Calculated properties

1. monoclinic Ca2 Ga4 Ge3 La1 Si1 Y1 (space group Cm): MACE-MPA-0 (machine-learned potential) cell volume V (24 atoms) 543.5 Å³, volume per atom 22.64 Å³
2. cubic Os1 Sn1 Ta1 (space group F-43m): DFT-PBE unit cell volume 244.7 Å³, number of formula units Z 4